formula; symmetry; system; method; calculated energy gap [eV]
C5H5CuN6O; No. 14; -; HSE06; 1.26
Th2ZrN4; No. 55; -; HSE06; 1.20
C16H16N2O2; P-1; -; HSE06; 3.41
Rb2PtSe2; Immm; -; G0W0 with spin-orbit coupling; 2.40
Cu2InAlS2Se2; No. 1; -; PBEsol; 0.51
ZnFe4F12; C2/m; -; HSE06; 1.59
Ag2IrI6; No. 148; -; HSE06+D3(BJ); 0.00
MgCd2BeS4; No. 7; -; HSE06; 3.41
Li2Nb(PO4)2; Pnnm; -; HSE06; 2.21
PtCuAu; No. 107; -; HSE06; 0.00
CoGaAl; No. 216; -; r²SCAN; 0.00
Y7Ac8ScO24; No. 2; -; HSE06; 5.89
Zr3Ni4Si2(10-10); No. 189; 21.8 Å thick film; PBEsol; 0.00
Sb2Se2Te; No. 160; sheared by +2.4% between the [11-20] and [0001] axes; HSE06+D3; 0.65
Hf3TiCN3; P4/mmm; on the lattice of Hf3ZrCN3; HSE06; 0.00
CsTl(SH)2; No. 87; -; HSE06; 2.83
LiTlCe2S4; No. 63; -; HSE06; 2.43
Tl2IrBr5; No. 123; -; r²SCAN; 0.00
HfSnO4; No. 119; -; M11; 10.68
Ba2(NO3)(OH)3; No. 189; -; HSE06; 4.57
Cs4SnSe4; No. 218; -; HSE06; 3.01
C19H12F5NO2S; P-1; -; r2SCAN+rVV10; 3.50
Sn5W8O22; P63/m; -; r²SCAN; 1.72
MgCdZn2S4; No. 160; ε = -3.6% along [11-20], all other strain components zero; PBEsol; 1.57